Crystal, Space group, Case, Functional, Result
tetragonal AsGaPt5, "P4/mmm, No. 123", "neutral platinum antisite on the arsenic site (Pt(As)), 28-atom simulation cell", v2-sregTM, "near-Fermi-level density of states (DOS, window half-width ≈ 0.4 eV) 0.504 states/eV per atom"
orthorhombic ordered ZrFe4Si0.5Ge1.5, "Amm2, No. 38", non-spin-polarized, HSE06, "near-Fermi-level density of states (DOS, window half-width ≈ 0.4 eV) 0.525 states/eV per atom; total energy with respect to the ferromagnetically initialised solution 1503 meV per Fe atom"